DFT results

Crystal  Space group  Method  Result
ordered CdTe0.5Se0.5  R3m  r2SCAN+SOC  spin-orbit-induced spin splitting in the valence band 0.00 meV; CB spin splitting 0.00 meV; spin-splitting parameter α of the conduction band 0.29 eV Å
C15H18O3  C2  r2SCAN+SOC  spin-orbit-induced spin splitting in the valence band 0.00 meV; CB spin splitting 0.00 meV
Li2ZrGeS4  P2/m  r2SCAN+SOC  spin-orbit-induced spin splitting in the valence band 0.00 meV; valence-band spin-splitting coefficient α 0.00 eV Å; CB spin splitting 0.00 meV; spin-splitting parameter α of the conduction band 0.00 eV Å
CdAl2SiO6  C2/c  r2SCAN+SOC  spin-orbit-induced spin splitting in the valence band 0.00 meV; valence-band spin-splitting coefficient α 0.00 eV Å; CB spin splitting 0.00 meV; spin-splitting parameter α of the conduction band 0.00 eV Å
Au2(Se6)(AsF6)2  P-1  r2SCAN+SOC  spin-orbit-induced spin splitting in the valence band 0.00 meV; valence-band spin-splitting coefficient α 0.00 eV Å; CB spin splitting 0.00 meV; spin-splitting parameter α of the conduction band 0.00 eV Å
Cs2Au2Hg  C2/c  r2SCAN+SOC  spin-orbit-induced spin splitting in the valence band 0.00 meV; valence-band spin-splitting coefficient α 0.00 eV Å; CB spin splitting 0.00 meV; spin-splitting parameter α of the conduction band 0.00 eV Å
Li2BaCaP2  P-3m1  r2SCAN+SOC  spin-orbit-induced spin splitting in the valence band 0.00 meV; valence-band spin-splitting coefficient α 0.00 eV Å; CB spin splitting 0.00 meV; spin-splitting parameter α of the conduction band 0.00 eV Å
AuGeP  R3m  r2SCAN+SOC  spin-orbit-induced spin splitting in the valence band 0.00 meV; CB spin splitting 5 meV
C11H15Cl6NO3  P2_1  r2SCAN+SOC  spin-orbit-induced spin splitting in the valence band 0.00 meV; CB spin splitting 2 meV
C11H19N3O6  P-1  r2SCAN+SOC  spin-orbit-induced spin splitting in the valence band 0.00 meV; valence-band spin-splitting coefficient α 0.00 eV Å; CB spin splitting 0.00 meV; spin-splitting parameter α of the conduction band 0.00 eV Å
Al(OH)2At·2H2O  C2/c  r2SCAN+SOC  spin-orbit-induced spin splitting in the valence band 0.00 meV; valence-band spin-splitting coefficient α 0.00 eV Å; CB spin splitting 0.00 meV; spin-splitting parameter α of the conduction band 0.00 eV Å
C16H20O3  P-1  r2SCAN+SOC  spin-orbit-induced spin splitting in the valence band 0.00 meV; valence-band spin-splitting coefficient α 0.00 eV Å; CB spin splitting 0.00 meV; spin-splitting parameter α of the conduction band 0.00 eV Å
Ba3Sn2P4  C2/c  r2SCAN+SOC  spin-orbit-induced spin splitting in the valence band 0.00 meV; valence-band spin-splitting coefficient α 0.00 eV Å; CB spin splitting 0.00 meV; spin-splitting parameter α of the conduction band 0.00 eV Å
CsAuTe  Pmma  r2SCAN+SOC  spin-orbit-induced spin splitting in the valence band 0.00 meV; valence-band spin-splitting coefficient α 0.00 eV Å; CB spin splitting 0.00 meV; spin-splitting parameter α of the conduction band 0.00 eV Å
Rb2Tl2GeO4  P2_1/m  r2SCAN+SOC  spin-orbit-induced spin splitting in the valence band 0.00 meV; valence-band spin-splitting coefficient α 0.00 eV Å; CB spin splitting 0.00 meV; spin-splitting parameter α of the conduction band 0.00 eV Å
Sb2SeS2  Pnma  r2SCAN+SOC  spin-orbit-induced spin splitting in the valence band 0.00 meV; valence-band spin-splitting coefficient α 0.00 eV Å; CB spin splitting 0.00 meV; spin-splitting parameter α of the conduction band 0.00 eV Å